DFT results

| compound | space group | functional | result |
|---|---|---|---|
| AuZn5 | F-43m | DFT-PBEsol | unit cell volume (Z = 4) 347.4 Å³ |
| ZrSi5C6 | R3 | DFT (LDA) | unit cell volume (hexagonal axes, 36 atoms) 393.7 Å³ |
| Zr2TiPt4Si4 | Immm | SCAN+rVV10 | unit cell volume (22 atoms) 343.5 Å³ |
| Sc3Ag3VTe8 | #166 | DFT-r2SCAN | unit cell volume (hexagonal axes, Z = 3) 1246 Å³ |
| ZrCuAu | #107 | DFT-r2SCAN | unit cell volume 102.7 Å³; number of atoms in the cell 6 |
| Fr2LiScBr2Cl4 | I4/mmm | AM05 | unit cell volume 597.4 Å³; number of atoms in the cell 20 |
| ZrO2 (zirconium oxide) | #137 | DFT (LDA) | unit cell volume (6 atoms) 64.60 Å³ |
| FeVO4 | Cmmm | r2SCAN+U | unit cell volume 281.8 Å³; number of atoms in the cell 24 |
| In3Bi3TeSe5 | #8 | MACE-MPA-0 (machine-learned potential) | unit cell volume 756.5 Å³; number of atoms in the cell 24 |
| YCuZn2 | #225 | DFT-PBEsol | unit cell volume (Z = 4) 264.6 Å³ |
| LaYO3 | R-3 | DFT-r2SCAN | unit cell volume (hexagonal axes) 480.7 Å³; number of formula units Z 6 |
| K2UO4 | Cmmm | revPBE0 | unit cell volume 308.8 Å³; number of formula units Z 2 |
| antifluorite dipotassium selenide | - | AM05 | unit cell volume (Z = 4) 456.0 Å³; volume per atom 38.00 Å³ |
| NaLiLa2S4 | R-3m | r2SCAN+rVV10 | unit cell volume (hexagonal axes) 575.5 Å³; number of atoms in the cell 24; volume per atom 23.98 Å³ |
| Ba5BiC6H6TeIF10 | P3 | rev-vdW-DF2 | unit cell volume (Z = 1) 503.4 Å³; volume per atom 16.78 Å³ |
| FeCoSi | #62 | DFT-r2SCAN | unit cell volume 137.0 Å³; number of formula units Z 4 |